Computed values

Task: estimate the r²SCAN result for Ca$_2$RuO$_4$ (space group Pbca) (at a temperature of 300 K).
Answer: frequency below which heat is carried (50%) 72 cm-1 and frequency below which heat is carried (90%) 214 cm-1

Task: estimate the HSE06 result for wolframite-type ScTaO$_4$ (+1.2% axial strain in the [010] direction).
Answer: longest distance from Ta to its first shell of neighbours 2.133 Å